CuVBr₃ (copper vanadium bromide) [Cmcm, No. 63]
functional: r²SCAN+U+rVV10
volume of the conventional unit cell (20 atoms): 510.0 Å³
volume per atom: 25.50 Å³